Computed values

Calculations on VI3 (P-1) (double counting: following, kelvin: 600) with PBEsol+DMFT at 600 K, paramagnetic yield a paramagnetic bandgap E_g calculated with DMFT of 0.0 eV, a largest screened local moment along one axis from paramagnetic DMFT of 2.2 μB and a largest DMFT instantaneous on-site magnetic moment (z component) of 2.46 μB. Measurements on VI3 (phase not stated) find a band gap of 0.6 eV (bulk).